| formula | space group | theory | calculated bandgap energy [eV] |
|---|---|---|---|
| C12H20AuF6N4Sb | P-1, no. 2 | HSE06 | 4.34 |